First-principles data

The (110) face of orthorhombic MgHf2O5 [Cmcm] (2 O termination above O, from the bulk band edges) was studied in r2SCAN, where its surface ionization potential equals 7.00 eV.
Within PET-MAD-S 1.6+D3(BJ) (machine-learned potential), monoclinic Zn3SiGe2P6 [C2] is found to have an enthalpy of formation of -0.30 eV/atom.
BaFe2PAs [I4mm] (+0.75% uniaxial strain along [100]) was studied in WC, where its near-Fermi-level density of states (DOS, window half-width ≈ 0.2 eV) equals 0.583 states/eV per atom.
Within PET-OMat-S+D3(BJ) (machine-learned potential), rhombohedral InAl7As5Sb3 [R3m] is found to have a lowest optical-branch frequency at the BZ center (negative for an imaginary mode) of 26.13 1/cm.
Within r2SCAN, SrRh4B4 [P42/n] is found to have a B-site Vzz of 1.32 ×10²¹ V/m², an EFG asymmetry parameter η at the B site of 0.67, a modulus of the boron nuclear quadrupole coupling e²Qq/h of 1.29 MHz and a highest B NQR frequency of 0.694 MHz.
Within r²SCAN+rVV10, amorphous Si57Al23B12Ba8 oxynitride with 48% N (remark: a learned potential made the glass) is found to have an average Z*(Al) of 2.71 e, an average Z*(B) of 1.89 e, an average Z*(Ba) of 2.70 e, an average Z*(N) of -2.19 e, an average Z*(O) of -1.87 e and an average Z*(Si) of 3.14 e.
Within r2SCAN, Hf2Pd3In [Cmmm] is found to have a Hf-site Vzz of 4.81 ×10²¹ V/m², an EFG asymmetry parameter η at the Hf site of 0.80, a modulus of the hafnium nuclear quadrupole coupling e²Qq/h of 392 MHz, a highest Hf NQR frequency of 78.4 MHz, an In-site Vzz of 12.0 ×10²¹ V/m² and an EFG asymmetry parameter η at the In site of 0.69.
rhombohedral CaRu3O12 [R3c] was studied in HSE06, where its computed energy gap for one spin direction equals 3.83 eV.
Within PBEsol, trigonal In2AlP2Sb [P3m1] (using the In2GaP2Sb cell parameters) (remark: without LO-TO splitting) is found to have a highest phonon wavenumber at q = 0 (without LO–TO splitting) of 340 1/cm.
L21 ScPd2Al was studied in r2SCAN, where its average self-force constant of Sc equals 140 N/m, its average self-force constant of Pd equals 66 N/m and its average self-force constant of Al equals 88 N/m.
Within PBEsol, orthorhombic La3Y3Zn3Mg2Al [Imm2] is found to have a volume per atom of 25.2 Å^3/atom.
rhombohedral Li2SrP2O7 [R32] was studied in r2SCAN, where its Li-site Vzz equals 0.36 ×10²¹ V/m², its EFG asymmetry parameter η at the Li site equals 0.00, its modulus of the lithium nuclear quadrupole coupling e²Qq/h equals 0.352 MHz, its highest Li NQR frequency equals 0.176 MHz, its Sr-site Vzz equals -4.95 ×10²¹ V/m² and its EFG asymmetry parameter η at the Sr site equals 0.00.
cubic CeSn3 [Pm-3m] was studied in r2SCAN, where its Sn-site Vzz equals 18.1 ×10²¹ V/m² and its EFG asymmetry parameter η at the Sn site equals 0.14.
orthorhombic Ga2GeO5 [Pnnm] was studied in LAK (remark: doubtful: it includes the strain energy of another functional's geometry), where its enthalpy of formation equals -2.09 eV/atom.
Within r2SCAN, tetragonal Nb2AlSb3 [P-4m2] is found to have a Nb-site Vzz of -7.14 ×10²¹ V/m², an EFG asymmetry parameter η at the Nb site of 0.97, a modulus of the niobium nuclear quadrupole coupling e²Qq/h of 55.3 MHz, a highest Nb NQR frequency of 8.46 MHz, an Al-site Vzz of -3.25 ×10²¹ V/m² and an EFG asymmetry parameter η at the Al site of 0.00.
BaMg2CuIn [I4mm] was studied in PBEsol, where its cell length a equals 4.621 Å, its lattice parameter c equals 12.20 Å, its calculated density equals 4.646 g/cm^3, its average nearest-neighbor distance ⟨dNN⟩ equals 2.886 Å and its mean bond length at the Ba site for 16-fold coordination equals 3.680 Å.
monoclinic Mg2B2C [C2/m] was studied in r2SCAN, where its bulk modulus B equals 78 GPa.
Within HSE06, 3C-BaRuO3 (remark: doubtful) is found to have a near-Fermi-level density of states (DOS, window half-width ≈ 0.2 eV) of 0.191 states/eV per atom and a largest single-site spin moment (m_max) of 1.164 μ_B.
Within HSE06, monoclinic AgGaCl5 [C2/c] is found to have a computed band gap Eg of 1.50 eV.
Within r2SCAN, the (110) face of cubic Sr11In3Ga4 [Fm-3m] (2 In termination above 2 Sr and 4 Sr) is found to have a mean tensile surface stress (τ11 + τ22)/2 of 0.4 N/m.
Within r2SCAN, tetragonal Ba2Ir3InSn4 [P-4m2] is found to have a Bader volume averaged over Ba sites of 25.4 Å³, a Bader volume averaged over Ir sites of 27.7 Å³, a Bader volume averaged over In sites of 22.7 Å³ and a Bader volume averaged over Sn sites of 22.4 Å³.
Co2AlGe [P4/mmm] was studied in GAM, where its volume per atom equals 11.6 Å^3/atom.
Within r²SCAN+rVV10, trigonal KTlPaBr6 [P-31c] is found to have a magnetisation μ0M of 0.033 T.
Within HSE06, monoclinic NaBa2B17C [Cm] is found to have a computed band gap Eg of 0.80 eV.
Within r²SCAN with HSE06 band edges, the point defect V_Ba in rhombohedral BaMg(CO3)2 [R-3] (remark: further charges may be stable) is found to have a number of unpaired electrons in the -1 charge state of 1 and a number of unpaired electrons in the -2 charge state of 0.00.
Within r²SCAN shifted to the HSE06 gap, trigonal Cu2InGaO4 [P-3m1] is found to have a computed absorption onset energy minus bandgap of 1.93 eV, a direct absorption onset at α = 10 μm⁻¹ of 4.61 eV, an α at 589 nm (direct transitions only) of 0.00 per μm and a maximum theoretical PV efficiency for a 0.5-micrometer-thick absorber (direct absorption only) of 0.7 %.
triclinic FeSi4P4 [P1] was studied in r2SCAN, where its enthalpy of formation equals -0.27 eV/atom.
The point defect F_O in rhombohedral Mg3V2O8 [R-3m] (Wyckoff position 18h (0.15, 0.85, 0.58)) was studied in r²SCAN with HSE06 band edges, where its number of unpaired electrons in the +1 charge state equals 0.00 and its number of unpaired electrons in the 0 charge state equals 1.
monoclinic CaMgCrO4F [C2/c] was studied in r²SCAN + SOC, where its Cr orbital moment for magnetization along [1 0 0.17] equals -0.002 μ_B and its Cr orbital moment for magnetization along [0.24 0 1] equals -0.016 μ_B.
Within RPA+ on r²SCAN's orbitals, Au migration by the interstitial mechanism in ZnTe (zinc-blende, charge -1) (remark: this method missed its lab check) is found to have a barrier to long-range migration in 3D of 0.48 eV.
Within r²SCAN+rVV10, orthorhombic La3AlC3 [Pmma] is found to have a PDOS(EF) of lanthanum 5d orbitals per eV per atom of La of 0.62, a PDOS(EF) of lanthanum 4f orbitals per eV per atom of La of 0.070, a PDOS(EF) of aluminum 3p orbitals per eV per atom of Al of 0.44 and a PDOS(EF) of carbon 2p orbitals per eV per atom of C of 0.19.
Within r2SCAN, monoclinic LiAg(NO3)2 [C2/c] is found to have an average Li Bader charge of 0.93 e, an average Ag Bader charge of 0.80 e, an average N Bader charge of 0.90 e and an average O Bader charge of -0.59 e.